HSE gives Bi2AsS in #166 a lowest optical-branch frequency at the BZ center (negative for an imaginary mode) of -60.92 1/cm.